When cubic BaSrNiWO$_6$ (space group F$\bar{4}$3m) is calculated with r²SCAN+U, the vibrational entropy (50 K) is 21 J/(mol K), the vibrational entropy (100 K) is 71 J/(mol K), the vibrational entropy (200 K) is 164 J/(mol K), the vibrational entropy (298 K) is 237 J/(mol K), the vibrational entropy (600 K) is 391 J/(mol K) and the vibrational entropy (1000 K) is 513 J/(mol K).

We ran r²SCAN+U on rhombohedral Ni$_2$InSbO$_6$ (space group R3) and found that its isochoric heat capacity (50 K) is 21 J/(mol K), its isochoric heat capacity (100 K) is 70 J/(mol K), its isochoric heat capacity (200 K) is 148 J/(mol K), its isochoric heat capacity (298 K) is 190 J/(mol K), its isochoric heat capacity (600 K) is 231 J/(mol K) and its isochoric heat capacity (1000 K) is 243 J/(mol K).

We ran r2SCAN on La3Ru2Zn (space group P4/mmm) and found that its energy above hull is 182 meV/atom, its cohesive energy is 4.50 eV/atom, its states at Fermi level is 0.78 per eV per atom, its unenhanced Sommerfeld coefficient is 11.04 mJ/(mol K²) and its density is 7.94 g/cm³.

When tetragonal MoPt$_4$ (space group I4/m) ((001) plane strained biaxially by -1.2%) is calculated with PBEsol+DMFT, the electronic heat capacity coefficient γ is 10.375 mJ/(mol K²).

When orthorhombic Co$_3$Ir (space group Pmmm) is calculated with r2SCAN, the energy above hull is 45 meV/atom, the cohesive energy is 5.28 eV/atom, the states at Fermi level is 0.74 per eV per atom, the unenhanced Sommerfeld coefficient is 6.96 mJ/(mol K²), the density is 12.75 g/cm³ and the formation energy with spin-orbit coupling is 0.043 eV/atom.

When orthorhombic TaCoNiRh (space group Pmmm) is calculated with r2SCAN, the energy above hull is 12 meV/atom, the cohesive energy is 6.06 eV/atom, the states at Fermi level is 0.28 per eV per atom, the unenhanced Sommerfeld coefficient is 2.64 mJ/(mol K²), the density is 12.97 g/cm³ and the formation energy with spin-orbit coupling is -0.367 eV/atom.

When cubic MgZn$_4$Sn (space group F$\bar{4}$3m) is calculated with r2SCAN, the energy above hull is 126 meV/atom, the cohesive energy is 1.77 eV/atom, the states at Fermi level is 0.32 per eV per atom, the unenhanced Sommerfeld coefficient is 4.56 mJ/(mol K²), the density is 6.44 g/cm³ and the formation energy with spin-orbit coupling is 0.040 eV/atom.

We ran r2SCAN on monoclinic Y$_5$Co (space group C2/m) and found that its energy above hull is 44 meV/atom, its cohesive energy is 4.22 eV/atom, its states at Fermi level is 0.68 per eV per atom, its unenhanced Sommerfeld coefficient is 9.66 mJ/(mol K²) and its density is 4.83 g/cm³.